DFT results

PaCrBa2S6 in P2_1/c, monoclinic was studied in DFT (r2SCAN), where its mean Bader basin volume (Ba) equals 26.6 Å³, its mean Bader basin volume (Cr) equals 9.7 Å³, its mean Bader basin volume (Pa) equals 18.1 Å³ and its mean Bader basin volume (S) equals 27.5 Å³.